[r2SCAN] monoclinic Tl2Sc2ZrSe6 (space group C2/m): r2SCAN band gap without spin-orbit coupling = 0.95 eV